Cr$_{3}$SnN [P$\bar{4}$m2] by DFT (r2SCAN) -> volume of the unit cell (Z = 1) 69.30 Å³
Mg2PdPt [I4/mmm] by DFT (r2SCAN) -> conventional cell volume (8 atoms) 124.3 Å³
HfTa$_{2}$C$_{2}$ [Immm] by PET-OMAD-S (machine-learned potential) -> unit cell volume (10 atoms) 134.2 Å³
zinc-blende SiGe [F$\bar{4}$3m] by DFT (LDA) -> unit cell volume (8 atoms) 168.7 Å³
BaMgNF [P4/nmm] by PET-MAD-S 1.6+D3(BJ) (machine-learned potential) -> cell volume V 133.8 Å³, number of atoms in the cell 8
Pa$_{3}$Co$_{3}$Sb$_{4}$ [I$\bar{4}$3d] by r2SCAN+rVV10 -> unit-cell volume (Z = 4) 800.0 Å³
HfZr$_{2}$TiTe$_{8}$ [P2/m] by PBE+D3(BJ) -> volume of the conventional unit cell 328.9 Å³, number of formula units Z 1, volume per atom 27.41 Å³
MgMnSe2 [P-4m2] by DFT-PBEsol -> unit cell volume (Z = 1) 101.1 Å³, volume per atom 25.28 Å³
BaPtAl$_{3}$ [I4mm] by optPBE-vdW -> unit cell volume 225.9 Å³, number of formula units Z 2
KCuNbN$_{2}$ [P$\bar{4}$m2] by SevenNet-0 (machine-learned potential) -> unit cell volume (Z = 1) 86.61 Å³, volume per atom 17.32 Å³
TaNbInSi [P$\bar{3}$m1] by DFT-PBEsol -> unit-cell volume 150.1 Å³, number of atoms in the cell 8
GaAl$_{2}$As$_{3}$ [P3m1] by rSCAN -> conventional cell volume (12 atoms) 274.0 Å³
C$_{13}$H$_{18}$N$_{4}$O$_{3}$S [P$\bar{1}$] by r2SCAN+rVV10 -> unit cell volume (Z = 2) 709.8 Å³
Pb$_{8}$S$_{3}$Se$_{3}$Te$_{2}$ [Pm] by rev-vdW-DF2 -> cell volume 478.8 Å³, number of formula units Z 1
Ti$_{10}$CuSn$_{6}$ [P$\bar{3}$1m] by DFT (r2SCAN) -> conventional cell volume (Z = 1) 315.5 Å³
Ti$_{3}$Ru$_{4}$Al [Fmmm] by DFT (r2SCAN) -> unit-cell volume (Z = 4) 451.6 Å³
MgSnAs2 [P-4m2] by HSE06+D3 -> unit cell volume (4 atoms) 105.4 Å³, volume per atom 26.34 Å³
Ag$_{4}$BC [P4/mmm] by PET-OMat-S (machine-learned potential) -> volume of the unit cell 89.56 Å³, number of formula units Z 1
Li2HgSn [F-43m] by AM05 -> conventional cell volume (16 atoms) 305.1 Å³
Mg$_{3}$Ir$_{2}$P$_{2}$ [Cmcm] by DFT (r2SCAN) -> volume of the unit cell (28 atoms) 456.1 Å³
TaNi$_{2}$Al$_{2}$Ge [I4/mmm] by DFT-PBEsol -> conventional cell volume (24 atoms) 317.6 Å³
wurtzite cadmium sulphide by DFT-PBE -> unit cell volume (4 atoms) 104.4 Å³
NbMo$_{3}$Co$_{4}$Si$_{4}$ [Pm] by PET-OMat-S (machine-learned potential) -> volume of the unit cell (Z = 1) 153.9 Å³
Mg$_{3}$HgSe$_{4}$ [Cmmm] by hybrid DFT (HSE06) -> unit-cell volume 341.9 Å³, number of formula units Z 2, volume per atom 21.37 Å³
Pd$_{3}$IrGe$_{4}$ [C2/m] by DFT-PBEsol -> unit cell volume 258.1 Å³, number of formula units Z 2, volume per atom 16.13 Å³
CsPbBr3 [I4/mcm] by DFT-PBEsol -> cell volume 784.0 Å³, number of formula units Z 4
PbCl$_{3}$ [Pmmn] by r2SCAN+rVV10 -> unit-cell volume 215.3 Å³, number of atoms in the cell 8, volume per atom 26.91 Å³
C6Cl4O2 [P21/c] by HSE06+D3(BJ) -> unit cell volume (Z = 2) 408.5 Å³
CdFe$_{2}$Se$_{4}$ [I$\bar{4}$] by DFT (r2SCAN) -> conventional cell volume (14 atoms) 360.1 Å³
B$_{2}$S$_{2}$O$_{9}$ [C2] by PET-OMat-S+D3(BJ) (machine-learned potential) -> unit cell volume 284.1 Å³, number of formula units Z 2
Hg$_{5}$Se$_{4}$Te [R$\bar{3}$m] by HISS -> unit cell volume (hexagonal axes, 30 atoms) 723.7 Å³
SrPdSe [I4$_{1}$md] by vdW-DF2 -> unit cell volume 316.7 Å³, number of atoms in the cell 12